Simulation summary

r2SCAN+D3(BJ) gives rhombohedral Al2In3P4Sb [R3m] (remark: doubtful: it includes the strain energy of another functional's geometry) an E_form of -0.36 eV per atom.

r2SCAN and r2SCAN+rVV10 gives orthorhombic bismuth gallium sulfide Bi3GaS6 [Cmc2_1] (remark: signs depend on the cell's orientation) a 42 component of the linear electro-optic tensor r of -10.1 pm/V, a 23 component of the linear electro-optic tensor r of -6.19 pm/V, a 33 component of the linear electro-optic tensor r of 4.99 pm/V, a 51 component of the linear electro-optic tensor r of -4.95 pm/V and a 13 component of the linear electro-optic tensor r of -4.05 pm/V.